{"compound": "Sc2Mg3", "space_group": "P4/mmm", "method": "r2SCAN", "M_tot per f.u. [Bohr magnetons]": 0.00}
{"compound": "Mo₂MnS₂Se₄", "space_group": "No. 156", "method": "MN15-L", "remark": "not the ground state", "total spin moment [μB per formula unit]": 3.00}
{"compound": "KLuS₂", "space_group": "No. 166", "method": "HSE06+D3", "total magnetic moment [μB per formula unit]": 0.00}
{"compound": "Lu₄Sc₂IrO₁₂", "space_group": "No. 1", "method": "vdW-DF-C09", "remark": "another spin order may be lower", "total spin moment [μB/formula unit]": 3.00}
{"compound": "Fe₂Co₃Ge", "space_group": "No. 164", "method": "r²SCAN+rVV10", "net moment [μB/formula unit]": 10.95}
{"compound": "CaCl2", "space_group": "Fd-3m", "method": "LDA", "net moment per formula unit [μB]": 0.00}
{"compound": "Hf₃V₂In", "space_group": "No. 65", "method": "r2SCAN", "remark": "another spin order may be lower", "net moment per formula unit [μB]": 4.92}
{"compound": "CoAuFeGe₂", "space_group": "No. 51", "method": "PBE", "magnetic moment [μB/formula unit]": 0.00}
{"compound": "In₂MoO₆", "space_group": "No. 136", "method": "HSE06", "net moment per formula unit [μB]": 0.00}
{"compound": "Fe₂UO₆", "space_group": "No. 136", "method": "r²SCAN+U", "net magnetic moment [μB/formula unit]": 0.00}
{"compound": "Rb2MnF4", "space_group": "I4/mmm", "method": "r²SCAN+U+rVV10", "net magnetic moment [μB per formula unit]": 0.00}
{"compound": "RbTiOSe", "space_group": "No. 25", "method": "vdW-DF2", "remark": "another spin order may be lower", "total spin moment [μB per formula unit]": 0.99}
{"compound": "Pd₄GaSi", "space_group": "No. 62", "method": "r2SCAN", "M_tot per f.u. [Bohr magnetons]": 0.00}
{"compound": "GdLu5N6", "space_group": "C2/m", "method": "HSEsol", "remark": "another spin order may be lower", "net moment per formula unit [μB]": 7.00}
{"compound": "AsF₅", "space_group": "No. 194", "method": "r²SCAN+rVV10", "total spin moment per formula unit [μB]": 0.00}
{"compound": "BiGeSe₃", "space_group": "No. 162", "method": "HSE06+D3", "net moment per formula unit [μB]": 0.00}